| Crystal | Space group | System | Theory | Average transverse strain [%] |
|---|---|---|---|---|
| NbMoSe<sub>4</sub> | P-3m1, no. 164 | -1% uniaxial deformation along [11-20] | r2SCAN+D3(BJ) | 0.201 |
| In<sub>7</sub>PAs<sub>6</sub> | R3m, no. 160 | -2% uniaxial deformation along [11-20] | DFT-r2SCAN | 0.542 |